Simulation summary

When Ca3Rh6Si5 (space group Pmmn) is calculated with r²SCAN, the volume is 17.1 Å³/atom.

We ran optB88-vdW on BaTe$_2$ (space group #140) and found that its density is 5.58 g/cm³ and its energy above competing phases is -3 meV/atom.

When a free-standing 2D crystal of NbCr$_2$Se$_6$ (space group #12) (number of layers: 1) is calculated with rVV10, the energy of formation is -0.44 eV/atom.

When C$_8$H$_{10}$FN$_3$O$_5$ (space group #4) is calculated with HSE06, the theoretical least direct gap is 4.56 eV and the theoretical band gap with spin-orbit coupling is 4.57 eV.